{"formula": "orthorhombic Ba2Co2O5", "sg": "#32", "xc": "r2SCAN+U", "lead of the best altermagnetic order over the best other [meV per magnetic atom]": 4.2, "mean altermagnetic splitting [eV]": 0.012, "largest altermagnetic splitting [eV]": 0.10}